Calculated properties

Crystal, Space group, Method, Result
CaGe2P2, P42mc, r2SCAN+SOC, SOC-induced valence-band spin splitting 0.00 meV; spin splitting ΔCB 0.00 meV
Bi2ClLuO4, #123, r2SCAN+SOC, SOC-induced valence-band spin splitting 0.00 meV; linear spin-splitting coefficient for holes 0.00 eV Å; spin splitting ΔCB 0.00 meV; CB spin-splitting coefficient α 0.00 eV Å
Br2I4Sn3, #164, r2SCAN+SOC, SOC-induced valence-band spin splitting 0.00 meV; linear spin-splitting coefficient for holes 0.00 eV Å; spin splitting ΔCB 0.00 meV; CB spin-splitting coefficient α 0.00 eV Å
Li4Zn(PO4)2, P21/c, r2SCAN+SOC, SOC-induced valence-band spin splitting 0.00 meV; linear spin-splitting coefficient for holes 0.00 eV Å; spin splitting ΔCB 0.00 meV; CB spin-splitting coefficient α 0.00 eV Å
C18H16Cl2N2O10, #2, r2SCAN+SOC, SOC-induced valence-band spin splitting 0.00 meV; linear spin-splitting coefficient for holes 0.00 eV Å; spin splitting ΔCB 0.00 meV; CB spin-splitting coefficient α 0.00 eV Å
AgNaS3Zr, #11, r2SCAN+SOC, SOC-induced valence-band spin splitting 0.00 meV; linear spin-splitting coefficient for holes 0.00 eV Å; spin splitting ΔCB 0.00 meV; CB spin-splitting coefficient α 0.00 eV Å
Na4Se5U, #87, r2SCAN+SOC, SOC-induced valence-band spin splitting 0.00 meV; linear spin-splitting coefficient for holes 0.00 eV Å; spin splitting ΔCB 0.00 meV; CB spin-splitting coefficient α 0.00 eV Å
InTaO4, C2/m, r2SCAN+SOC, SOC-induced valence-band spin splitting 0.00 meV; linear spin-splitting coefficient for holes 0.00 eV Å; spin splitting ΔCB 0.00 meV; CB spin-splitting coefficient α 0.00 eV Å